{"formula": "cubic Cd3HgSe4", "sg": "P-43m", "xc": "Stillinger-Weber (force field)", "volume of the unit cell [Å³]": 222.4, "number of formula units Z": 1}